Calculated properties

| Formula | Space group | Case | Method | Result |
|---|---|---|---|---|
| NiPtCo₂Cu₂ | #123 | (001)-plane biaxial strain: +1%, cell clamped out of plane | r²SCAN | ⟨d_NN⟩ 2.526 Å; shortest Co–neighbor distance in the first coordination shell 2.548 Å; longest Co–neighbour distance in the first coordination sphere 2.659 Å |
| WO₃ (tungsten(VI) oxide) | #182 | lattice fixed to that of TeO₃ | r²SCAN | ⟨d_NN⟩ 1.895 Å; average distance from the W site to its 6 nearest neighbors 1.895 Å |
| Ta₃B₂ | - | (101) film, ca. 9 Å thick, outermost tantalum exchanged for niobium | GGA-PBEsol | ⟨d_NN⟩ 2.175 Å; thickness excluding van der Waals radii 7.911 Å; first-neighbor distance from a substitutional site to the film's host atoms 2.300 Å |
| Sc4Pt2CuZn | R-3m | (11-20) surface, 11.5 Å film | r²SCAN | ⟨d_NN⟩ 2.739 Å; vertical distance between the film's topmost and bottommost nuclei 9.415 Å; shortest nearest-neighbor distance 2.601 Å |
| Sn₂Rh₂Sr(100) | #129 | 9.0 Å thick | r²SCAN | ⟨d_NN⟩ 2.722 Å; vertical distance between the film's topmost and bottommost nuclei 7.146 Å; shortest nearest-neighbor distance 2.551 Å |
| Sc₂SbTe | #187 | lattice fixed to that of Sc₂SbSe | r²SCAN | ⟨d_NN⟩ 2.851 Å; average distance from the Te site to its 6 nearest neighbors 2.882 Å |
| Zn₈Ta(100) | #139 | 4.1 Å thick | r²SCAN | ⟨d_NN⟩ 2.639 Å; vertical distance between the film's topmost and bottommost nuclei 2.745 Å; shortest nearest-neighbor distance 2.609 Å |
| InCu₂Ba₂ | #71 | lattice fixed to that of Ba₂Ag₂In | r²SCAN | ⟨d_NN⟩ 3.029 Å; average distance from the Cu site to its 10 nearest neighbors 3.346 Å |
| Cd₂Pr | - | (10-10) film, ca. 9 Å thick, outermost cadmium exchanged for lithium | GGA-PBEsol | ⟨d_NN⟩ 3.013 Å; thickness excluding van der Waals radii 7.675 Å; first-neighbor distance from a substitutional site to the film's host atoms 2.987 Å |
| Ir3CuAl4 | P2/m | on the lattice of Co3CuAl4 | r²SCAN | ⟨d_NN⟩ 2.463 Å; Ir-site bond distance averaged over the first neighbor shell 2.583 Å |
| Hg7Cu | Fmmm | on the lattice of Ag7Cu | r²SCAN | ⟨d_NN⟩ 2.747 Å; average distance from the Hg site to its 12 nearest neighbors 2.872 Å |
| Zr4CoGa | P4/mcc | (110) surface, 9.2 Å film | r²SCAN | ⟨d_NN⟩ 2.650 Å; vertical distance between the film's topmost and bottommost nuclei 8.333 Å; shortest nearest-neighbor distance 2.426 Å |
| Sn₃Cd₄Se₂Te₅ | #160 | lattice fixed to that of Pb₄Sn₃Se₂Te₅ | GGA-PBEsol | ⟨d_NN⟩ 3.101 Å; average distance from the Cd site to its 6 nearest neighbors 3.094 Å |
| Al₂CuIr | #187 | lattice fixed to that of NiCuAl₂ | r²SCAN | ⟨d_NN⟩ 2.507 Å; average distance from the Ir site to its 12 nearest neighbors 2.639 Å |
| Ta₂Sr₄O₉ | #176 | lattice fixed to that of Ca₄Ta₂O₉ | HSE | ⟨d_NN⟩ 2.043 Å; Sr-site bond distance averaged over the first neighbor shell 2.414 Å |
| BaSeBr | #71 | lattice fixed to that of BaSBr | r²SCAN | ⟨d_NN⟩ 2.971 Å; Se-site bond distance averaged over the first neighbor shell 2.406 Å |